First-principles data

According to PBE+D3(BJ), ReTaS4 in Pm has a volume of the unit cell (Z = 1) of 105.5 Å³.
At the DFT-PBEsol level, Ru2P3N in Pm shows a volume of the unit cell of 77.27 Å³ and a number of atoms in the cell of 6.
At the DFT-r2SCAN level, CdMgS2 in Cm shows a volume of the unit cell of 192.3 Å³ and a number of atoms in the cell of 8.
At the DFT-r2SCAN level, MnNa3CAsO7 in P2_1/m shows a volume of the unit cell of 320.8 Å³ and a number of formula units Z of 2.
According to DFT-PBE, alpha-cristobalite-like CO2 in P4_12_12 has a volume of the unit cell of 93.98 Å³ and a number of atoms in the cell of 12.
At the PET-OMat-S (machine-learned potential) level, Ag7Cu2 in R-3 shows a volume of the unit cell (hexagonal axes, Z = 3) of 448.0 Å³ and a volume per atom of 16.59 Å³.
At the DFT-PBEsol level, RaIn2Ga2 in I4/mmm shows a volume of the unit cell (Z = 2) of 261.9 Å³.
According to DFT-PBEsol, TiHfSi in I4/mmm has a volume of the unit cell of 200.1 Å³ and a number of formula units Z of 4.
According to DFT-r2SCAN, α-NiK3O2 has a volume of the unit cell of 498.5 Å³ and a number of atoms in the cell of 24.
According to vdW-DF2, L12 Au3Pd in Pm-3m has a volume of the unit cell of 78.08 Å³, a number of atoms in the cell of 4 and a volume per atom of 19.52 Å³.
According to MACE-MPA-0 (machine-learned potential), Pd2Nb in Cmcm has a volume of the unit cell of 197.1 Å³ and a number of atoms in the cell of 12.
According to DFT-HSE06, K8SrCaW4ReO24As in P1 has a volume of the unit cell (Z = 1) of 680.8 Å³.
At the MACE-MPA-0+D3(BJ) (machine-learned potential) level, SnZrLaKO6 in I-4 shows a volume of the unit cell (20 atoms) of 273.8 Å³.
At the DFT-r2SCAN level, AlCo3Sc2 in P6_3/mmc shows a volume of the unit cell (12 atoms) of 175.4 Å³.
At the r2SCAN+rVV10 level, ZrAgKSe3 in Cmcm shows a volume of the unit cell (24 atoms) of 599.0 Å³.
At the r2SCAN+rVV10 level, Y2GaP3 in Pmn21 shows a volume of the unit cell of 1059 Å³, a number of atoms in the cell of 48 and a volume per atom of 22.06 Å³.